Computed values

compound & symmetry & functional & result \\
\hline
TiV2O4 & No. 65 & r2SCAN+U & unit cell volume (14 atoms) 154.8 Å³; volume per atom 11.06 Å³ \\
CuCd2GaS4 & No. 121 & MACE-MPA-0 (machine-learned potential) & cell volume 361.6 Å³; number of formula units Z 2 \\
Be4SiC3 & No. 166 & r2SCAN & volume of the unit cell (hexagonal axes, Z = 3) 169.4 Å³ \\
CdMgS2 & P3m1 & WC & volume of the unit cell 94.47 Å³; number of formula units Z 1 \\
SrSn2Br2F4 & No. 139 & r2SCAN+rVV10 & cell volume 350.6 Å³; number of formula units Z 2 \\
MnP-type PtGe & No. 62 & PBEsol & unit-cell volume 129.3 Å³; number of formula units Z 4 \\
β-Nb2C & - & optB88-vdW & volume of the unit cell (Z = 3) 127.5 Å³ \\
HfSn3O8 & No. 121 & PBEsol & volume of the conventional unit cell 271.3 Å³; number of atoms in the cell 24 \\
CeNi2In & No. 225 & PBEsol & volume of the unit cell (Z = 4) 273.4 Å³ \\
B2 FeSi & - & r2SCAN & unit cell volume 20.28 Å³; number of formula units Z 1 \\
Sr2Dy2V4O11 & No. 65 & PBE+U & cell volume (Z = 2) 474.6 Å³ \\
1H-CaAlSi & P-6m2 & r2SCAN & cell volume V 66.78 Å³; number of formula units Z 1 \\
Ni7Zn6Ge2 & No. 227 & r2SCAN & unit cell volume (Z = 8) 1468 Å³; volume per atom 12.23 Å³ \\
VMnC & No. 129 & r2SCAN & conventional cell volume 65.16 Å³; number of atoms in the cell 6; volume per atom 10.86 Å³ \\
MoBr6 & No. 148 & rVV10 & unit cell volume (hexagonal axes) 605.6 Å³; number of formula units Z 3 \\
BiPSe4 & No. 63 & r2SCAN & unit cell volume (Z = 4) 747.7 Å³; volume per atom 31.15 Å³ \\